{"compound": "LaHBr₂", "space_group": "P6₃/mmc, #194", "method": "rev-vdW-DF2", "cell volume [Å³]": 202.0, "number of formula units Z": 2}
{"compound": "BaMnPF", "space_group": "P4/nmm, #129", "method": "r²SCAN", "volume of the unit cell (8 atoms) [Å³]": 171.2}
{"compound": "MgSc₃Ag₂", "space_group": "P4/mmm, #123", "method": "PBEsol", "unit cell volume (6 atoms) [Å³]": 122.6}
{"compound": "LaPdBi", "space_group": "F-43m", "method": "PBEsol", "conventional cell volume [Å³]": 320.4, "number of formula units Z": 4}
{"compound": "cadmium diphosphide", "space_group": "Pna2₁, #33", "method": "SevenNet-0 (machine-learned potential)", "conventional cell volume [Å³]": 288.7, "number of atoms in the cell": 12, "volume per atom [Å³]": 24.06}
{"compound": "sodium iodide", "space_group": "R3̄m, #166", "method": "SevenNet-0 (machine-learned potential)", "unit cell volume (hexagonal axes, 6 atoms) [Å³]": 207.2}
{"compound": "CsGaSnTe₄", "space_group": "I222, #23", "method": "r2SCAN+rVV10", "conventional cell volume [Å³]": 581.6, "number of atoms in the cell": 14}
{"compound": "NaCuMnGeO₄", "space_group": "I4̄, #82", "method": "r2SCAN+U", "cell volume V [Å³]": 206.7, "number of atoms in the cell": 16}
{"compound": "MgZnO₂", "space_group": "P3m1, #156", "method": "rigid-ion Morse (force field)", "unit cell volume (8 atoms) [Å³]": 94.75, "volume per atom [Å³]": 11.84}
{"compound": "CaIrO₄", "space_group": "P2₁, #4", "method": "r²SCAN", "cell volume V (12 atoms) [Å³]": 146.8, "volume per atom [Å³]": 12.23}
{"compound": "Ta₃Sn", "space_group": "Pm3̄n, #223", "method": "PBEsol", "volume of the unit cell (8 atoms) [Å³]": 145.6}
{"compound": "Hg8Zn7NiO16", "space_group": "C2/m", "method": "r2SCANh", "unit cell volume (Z = 2) [Å³]": 852.5, "volume per atom [Å³]": 13.32}
{"compound": "SnGeSi₄", "space_group": "Imm2, #44", "method": "GFN1-xTB (tight binding)", "unit cell volume [Å³]": 286.3, "number of atoms in the cell": 12, "volume per atom [Å³]": 23.86}
{"compound": "KNa₃H₄", "space_group": "Pm3̄m, #221", "method": "PBEsol", "unit-cell volume [Å³]": 128.8, "number of formula units Z": 1}
{"compound": "Cs₂Mg₂Zn₆As₅P", "space_group": "Fmm2, #42", "method": "PBEsol", "cell volume [Å³]": 1473, "number of formula units Z": 4, "volume per atom [Å³]": 23.01}
{"compound": "C32H22Br2O2", "space_group": "P-1", "method": "HSE06+D3(BJ)", "cell volume V [Å³]": 592.9, "number of atoms in the cell": 58}
{"compound": "PbTiO₂Se", "space_group": "Pmm2, #25", "method": "PBEsol", "volume of the unit cell [Å³]": 87.52, "number of atoms in the cell": 5, "volume per atom [Å³]": 17.50}
{"compound": "Ta₃C₂", "space_group": "Immm, #71", "method": "r²SCAN", "unit cell volume [Å³]": 128.5, "number of atoms in the cell": 10}
{"compound": "Sc₂Ni", "space_group": "Fd3̄m, #227", "method": "r2SCAN+rVV10", "unit cell volume [Å³]": 1739, "number of atoms in the cell": 96}
{"compound": "ScCd2", "space_group": "Fd-3m", "method": "PBEsol", "volume of the conventional unit cell (24 atoms) [Å³]": 508.2}
{"compound": "AsTeSe", "space_group": "C2/m, #12", "method": "r2SCAN+rVV10", "cell volume V (12 atoms) [Å³]": 338.9}
{"compound": "Cs2AuCdI", "space_group": "P4/nmm", "method": "PBEsol", "conventional cell volume [Å³]": 448.7, "number of atoms in the cell": 10}
{"compound": "CrCo₅", "space_group": "P6̄2m, #189", "method": "PBEsol", "remark": "doubtful", "cell volume V (6 atoms) [Å³]": 61.41}
{"compound": "CoPt12Cu3", "space_group": "P4/mmm", "method": "r²SCAN", "cell volume V (Z = 1) [Å³]": 231.0}